Q: What does r²SCAN give for Mg$_2$Pd$_2$Zn$_{15}$ (space group R$\bar{3}$m)?
A: The mean Bader charge (Mg) is 1.61 e, the mean Bader charge (Pd) is -0.73 e and the mean Bader charge (Zn) is -0.12 e.